LaAu4In2 intermetallic in I4/mmm by r²SCAN → colour CIELAB (L*) 85, colour CIELAB (a*) 0.00, colour CIELAB (b*) 3, colour CIELAB (C*) 3
barium niobium arsenide BaNb2As2 in I4/mmm by r²SCAN → plasma frequency 3.46 eV, rms Fermi velocity 4.98 ×10⁵ m/s, resistivity times mean free path 22.2 ×10⁻¹⁶ Ω m², lowest plasma frequency 1.95 eV, highest plasma frequency 4.01 eV, resistivity times mean free path along best axis 17.6 ×10⁻¹⁶ Ω m²